Calculated properties

* (001)-oriented tetragonal lanthanum orthovanadate surface (space group I41/a, #88), d_slab = 11.9 Å: DFT (PBEsol) surface electron affinity 3.88 eV
* Ga2Al2BAs5 (space group R3m), (11-20) surface, 5.8 Å film: HSE06 hybrid DFT surface electron affinity 4.54 eV